DFT results

- LiHgP in F-43m: DFT (LDA) bulk modulus 66 GPa
- magnesium oxide (MgO): DFT-PBEsol bulk modulus 161 GPa; vs measured: bulk modulus = 160.3 GPa (periclase)